InYSe3 [Pnma, no. 62], wavelength: 850, thickness: 600, diameter: 5, bias: 1.2, gap: HSE06, bands: hse06 by HSE06, with r2SCAN's spin-orbit correction -> calculated photodiode band gap 1.18 eV
SrN2O6 [Pa-3, no. 205] by HSE06, with r2SCAN's spin-orbit correction -> calculated photodiode band gap 5.88 eV